compound, symmetry, method, harmonic mean of the directional hole effective masses [m0]
GaSc2BN4, "Pm, #6", GGA-PBEsol, 1.151